First-principles data

Q: What does r2SCAN+rVV10 give for the fcc Pt(110)/tetragonal Zr₅Te₄(100) interface, lattice match 2?
A: The ideal work of separation (W_sep) is 3.68 J m⁻², the minimum interfacial distance is 2.62 Å and the work function of Pt minus that of Zr₅Te₄ is 2.01 eV.

Q: What does r2SCAN+rVV10 give for Pm-3m TiRe(100) on Fm-3m TiN(100)?
A: The ideal work of separation (W_sep) is 5.99 J m⁻², the minimum interfacial distance is 2.06 Å and the work function of TiRe minus that of TiN is 1.65 eV.